First-principles data

Ca3TaNb2N6 (space group C2/m) by DFT-r2SCAN → ρλ along the worst axis 22.5 ×10⁻¹⁶ Ω m²